Crystal; Symmetry; Method; Result
La5Co2Ge; I4/mcm; DFT (r2SCAN); "hull distance 81 meV per atom; cohesive energy per atom 4.38 eV/atom; DOS at EF 0.66 per eV per atom; Sommerfeld parameter γ from the bare DOS at EF 12.40 mJ/(mol K²); D_calc 6.93 g cm⁻³"
Ba4SrZn5; P4/mmm; DFT (r2SCAN); "hull distance 37 meV per atom; cohesive energy per atom 1.89 eV/atom; DOS at EF 0.70 per eV per atom; Sommerfeld parameter γ from the bare DOS at EF 16.6 mJ/(mol K²); D_calc 4.85 g cm⁻³"
CoPt12Cu3; P4/mmm; DFT (r2SCAN); "hull distance 1 meV per atom; cohesive energy per atom 5.42 eV/atom; DOS at EF 0.80 per eV per atom; Sommerfeld parameter γ from the bare DOS at EF 30.2 mJ/(mol K²); D_calc 18.62 g cm⁻³; ΔEf with SOC -0.121 eV/atom"
La5Si2P2; Cmce; r2SCAN+rVV10; "hull distance 14 meV per atom; cohesive energy per atom 5.40 eV/atom; DOS at EF 0.84 per eV per atom; Sommerfeld parameter γ from the bare DOS at EF 17.82 mJ/(mol K²); D_calc 5.61 g cm⁻³"